r2SCAN meta-GGA gives RbPdPu2S4 (space group Cmcm) a total magnetic moment per atom of 1.13 μ_B/atom.
r2SCAN meta-GGA gives Th3P4-type Sm₃S₄ (remark: 4f moments left out) a total magnetic moment per atom of 0.00 μ_B/atom.
r2SCAN+rVV10 gives the Fe-Pd compound FePd₅ (space group Cmmm, no. 65) a total magnetic moment per atom of 0.86 μ_B/atom.
r2SCAN meta-GGA gives Cu₂MnHfS₄ (copper manganese hafnium sulfide) (space group I4̄2m, no. 121) a total magnetic moment per atom of 0.00 μ_B/atom.